Computed values

Compound & Space group & Case & Theory & Result \\
\hline
CaNiP₄O₁₂ & No. 15 & at a temperature of 300 K & r2SCAN+U & cubic forces at classical thermal displacements percent of harmonic 13 \\
Cd$_2$TeS & R3m, no. 160 & at 300 K & r2SCAN+rVV10 & cubic forces at classical thermal displacements percent of harmonic 23; four phonon percent of heat carrying phonons scattering 34; tunnelling percent of conductivity 2 \\